Simulation summary

Rb2Au3 in Immm | r2SCAN | colour CIELAB (L*): 70 | colour CIELAB (a*): -6 | colour CIELAB (b*): -2 | colour CIELAB (C*): 7